First-principles data

1. orthorhombic In3Ga2PAs4 [Imm2]: DFT (PBEsol) volume of the unit cell 507.5 Å³, number of formula units Z 2
2. orthorhombic Zr2AgAl [Cmmm]: DFT (PBEsol) volume of the unit cell (8 atoms) 150.4 Å³
3. tetragonal Mg2CrRh9 [P4/mmm]: DFT (r2SCAN) volume of the unit cell 167.6 Å³, number of atoms in the cell 12
4. NiBeB [Pnma]: DFT (r2SCAN) conventional cell volume 92.64 Å³, number of formula units Z 4
5. hexagonal Zr36Au17C18P [P-6m2]: DFT (PBEsol) conventional cell volume 1185 Å³, number of formula units Z 1
6. tetragonal NaMn2P2 [I4/mmm]: DFT (r2SCAN) unit cell volume (10 atoms) 172.9 Å³
7. monoclinic C4H6S4 [P21/c]: vdW-DF2 unit-cell volume (28 atoms) 384.1 Å³, volume per atom 13.72 Å³
8. tetragonal BaPdAgBi2 [P4/nmm]: DFT (r2SCAN) volume of the conventional unit cell (Z = 2) 278.0 Å³
9. rhombohedral MnS [R-3m]: MACE-MPA-0 (machine-learned potential) unit-cell volume (hexagonal axes, 6 atoms) 100.5 Å³
10. orthorhombic TiCo [Cmcm]: DFT (r2SCAN) volume of the unit cell (16 atoms) 208.5 Å³
11. tetragonal Fe2Be [I4/mcm]: DFT (r2SCAN) cell volume (12 atoms) 122.5 Å³
12. rhombohedral Pb7S4Se3 [R3m]: PET-OMat-S (machine-learned potential) cell volume V (hexagonal axes, 42 atoms) 1189 Å³
13. L12 Pd3Sn: DFT (PBEsol) unit cell volume 62.86 Å³, number of formula units Z 1
14. tetragonal CsKCa2Sb2 [P4mm]: PET-OMAD-S+D3(BJ) (machine-learned potential) volume of the unit cell (6 atoms) 224.5 Å³, volume per atom 37.41 Å³
15. orthorhombic Nb9Cu6Pb6O [Immm]: r2SCAN+U unit cell volume 853.6 Å³, number of atoms in the cell 44
16. CaCu5-type LaNi5: DFT (PBEsol) cell volume (Z = 1) 82.05 Å³, volume per atom 13.67 Å³
17. hexagonal LuSc3B8 [P6/mmm]: HISS unit cell volume (Z = 1) 122.6 Å³, volume per atom 10.21 Å³
18. Fe2CrSe4 [Cm]: DFT (r2SCAN) conventional cell volume (14 atoms) 271.5 Å³
19. rhombohedral Rb2CaV3F12 [R-3m]: r2SCAN+U unit-cell volume (hexagonal axes, Z = 3) 875.3 Å³
20. tetragonal Ba2AgAu4Sb3 [P-4m2]: DFT (PBEsol) unit-cell volume (10 atoms) 250.7 Å³
21. AuTeI [P21/c]: revTPSS conventional cell volume 419.0 Å³, number of atoms in the cell 12
22. tetragonal CuSiP2 [P-4m2]: PET-OMat-S (machine-learned potential) cell volume 71.75 Å³, number of atoms in the cell 4
23. monoclinic CdGa2ZrO6 [C2/c]: DFT (r2SCAN) unit cell volume (Z = 4) 507.6 Å³
24. triclinic V2O3F3 [P1]: r2SCAN+U conventional cell volume 198.7 Å³, number of formula units Z 2